Calculated properties

| Crystal | Space group | System | Theory | Remark | Result |
|---|---|---|---|---|---|
| Al2CaAs2 | R-3m | - | r²SCAN | - | vibrational entropy (50 K) 11.0 J/(mol K); vibrational entropy (100 K) 43.0 J/(mol K); vibrational entropy (200 K) 103.0 J/(mol K); vibrational entropy (298 K) 146.5 J/(mol K); vibrational entropy (600 K) 229.0 J/(mol K); vibrational entropy (1000 K) 292.0 J/(mol K) |
| Ti2NbPd9 | P4/mmm | - | r²SCAN | - | energy above hull 53 meV/atom; cohesive energy 4.93 eV/atom; states at Fermi level 0.68 per eV per atom; unenhanced Sommerfeld coefficient 19.3 mJ/(mol K²); density 10.59 g/cm³ |
| MgYRh2Si2 | C2/m | - | PBEsol+DMFT | - | electronic heat capacity coefficient γ 6.324 mJ/(mol K²) |
| Se-Si glass (29 at.% Si, balance Se) | - | - | r2SCAN+rVV10 | a learned potential made the glass | vibrational entropy at 300 K 4.29 k_B per atom; zero-point energy 38.1 meV/atom |
| Sr2Pd6InSb | C2/m | - | r²SCAN | - | energy above hull 104 meV/atom; cohesive energy 3.92 eV/atom; states at Fermi level 0.46 per eV per atom; unenhanced Sommerfeld coefficient 10.8 mJ/(mol K²); density 7.68 g/cm³; formation energy with spin-orbit coupling -0.601 eV/atom |
| CdBaS2 | Pnma | - | r2SCAN+rVV10 | - | isochoric heat capacity (50 K) 39.2 J/(mol K); isochoric heat capacity (100 K) 68.4 J/(mol K); isochoric heat capacity (200 K) 88.8 J/(mol K); isochoric heat capacity (298 K) 94.4 J/(mol K); isochoric heat capacity (600 K) 98.4 J/(mol K); isochoric heat capacity (1000 K) 99.2 J/(mol K) |
| W2Sc4Si3C3 | C2/c | - | r²SCAN | - | energy above hull 0.0 meV/atom; cohesive energy 6.39 eV/atom; states at Fermi level 0.30 per eV per atom; unenhanced Sommerfeld coefficient 8.5 mJ/(mol K²); density 6.34 g/cm³; formation energy with spin-orbit coupling -0.636 eV/atom |
| Sc3AsOS | P21/m | - | r²SCAN | - | energy above hull 102 meV/atom; cohesive energy 5.68 eV/atom; states at Fermi level 0.42 per eV per atom; unenhanced Sommerfeld coefficient 6.00 mJ/(mol K²); density 3.89 g/cm³ |
| Zr2TiV3N8 | Cm | - | PBEsol+DMFT | - | electronic heat capacity coefficient γ 10.01 mJ/(mol K²) |
| In16Co3Zr4 | P4/mmm | - | r²SCAN | - | energy above hull 124 meV/atom; cohesive energy 3.40 eV/atom; states at Fermi level 0.44 per eV per atom; unenhanced Sommerfeld coefficient 23.7 mJ/(mol K²); density 8.19 g/cm³ |
| La6AsS5 | C2/m | - | r2SCAN+rVV10 | - | energy above hull 1 meV/atom; cohesive energy 6.02 eV/atom; states at Fermi level 0.48 per eV per atom; unenhanced Sommerfeld coefficient 13.7 mJ/(mol K²); density 5.70 g/cm³ |
| Ir3Cr (001) | Pmmn | 9.3 Å thick film | PBEsol+DMFT | - | electronic heat capacity coefficient γ 18.040 mJ/(mol K²) |
| SnAg2GeS4 | Pmn21 | - | r²SCAN | - | isochoric heat capacity (50 K) 76.0 J/(mol K); isochoric heat capacity (100 K) 127.2 J/(mol K); isochoric heat capacity (200 K) 171.2 J/(mol K); isochoric heat capacity (298 K) 184.8 J/(mol K); isochoric heat capacity (600 K) 196.0 J/(mol K); isochoric heat capacity (1000 K) 198.4 J/(mol K) |
| Pd4CaSi4 | P42/nmc | - | r²SCAN | - | energy above hull 94 meV/atom; cohesive energy 4.72 eV/atom; states at Fermi level 0.30 per eV per atom; unenhanced Sommerfeld coefficient 6.39 mJ/(mol K²); density 6.47 g/cm³ |
| V4SiTe4 | Pbam | - | r2SCAN+rVV10 | - | isochoric heat capacity (50 K) 61.2 J/(mol K); isochoric heat capacity (100 K) 126.0 J/(mol K); isochoric heat capacity (200 K) 183.6 J/(mol K); isochoric heat capacity (298 K) 203.4 J/(mol K); isochoric heat capacity (600 K) 218.7 J/(mol K); isochoric heat capacity (1000 K) 222.3 J/(mol K) |
| InYSi2O7 | C2 | - | PBEsol | - | mean electronic relative permittivity 3.380; mean linear thermal expansion coefficient at 300 K 1.778 10⁻⁶/K; mean Grüneisen parameter at 300 K 0.331; heat capacity at constant pressure at 300 K 190.0 J/(mol K); entropy at 298.15 K 188.1 J/(mol K); long-wavelength refractive index (mean over directions) 1.838 |
| Sn2Cu2Sr | I4/mmm | - | r²SCAN | - | energy above hull 25 meV/atom; cohesive energy 3.57 eV/atom; states at Fermi level 0.31 per eV per atom; unenhanced Sommerfeld coefficient 3.70 mJ/(mol K²); density 6.69 g/cm³; formation energy with spin-orbit coupling -0.349 eV/atom |
| KLiMnAs2O6 | P21 | - | harmonic phonons (r2SCAN+U, with PBEsol+U's Born charges) | - | ratio of the lowest phonon gap's upper edge to its lower (1 if there is no gap) by r2SCAN+U 1.03; zero-point energy by r2SCAN+U 64.8 meV per atom; vibrational entropy at 298 K by r2SCAN+U 256 J/(mol K); harmonic heat capacity at 298 K by r2SCAN+U 210 J/(mol K) |
| In3PmNd2Te6 | C2/m | - | r2SCAN+rVV10 | 4f levels left out | energy above hull 41 meV/atom; states at Fermi level 0.02 per eV per atom; unenhanced Sommerfeld coefficient 0.7 mJ/(mol K²); density 6.15 g/cm³; formation energy with spin-orbit coupling -1.141 eV/atom |
| SnPtFeO6 | P42nm | - | r2SCAN+U | - | energy above hull 54 meV/atom; states at Fermi level 0.24 per eV per atom; unenhanced Sommerfeld coefficient 5.04 mJ/(mol K²); density 7.66 g/cm³; formation energy with spin-orbit coupling -1.329 eV/atom |
| ZnPd2Ca3 | Pnma | - | r²SCAN | - | energy above hull 33 meV/atom; cohesive energy 3.22 eV/atom; states at Fermi level 0.46 per eV per atom; unenhanced Sommerfeld coefficient 6.42 mJ/(mol K²); density 4.51 g/cm³ |
| Ru5Zr2HfB2 | P4/mbm | - | r²SCAN | - | energy above hull 0.0 meV/atom; cohesive energy 6.87 eV/atom; states at Fermi level 0.54 per eV per atom; unenhanced Sommerfeld coefficient 12.8 mJ/(mol K²); density 10.5 g/cm³; formation energy with spin-orbit coupling -0.714 eV/atom |
| InMgLa2N | P4/mmm | - | r²SCAN | - | energy above hull 66 meV/atom; cohesive energy 4.22 eV/atom; states at Fermi level 0.25 per eV per atom; unenhanced Sommerfeld coefficient 3.00 mJ/(mol K²); density 5.95 g/cm³ |
| NaNiTc2O8 | C2/m | - | r2SCAN+U | - | energy above hull 57 meV/atom; states at Fermi level 0.29 per eV per atom; unenhanced Sommerfeld coefficient 8.2 mJ/(mol K²); density 3.94 g/cm³ |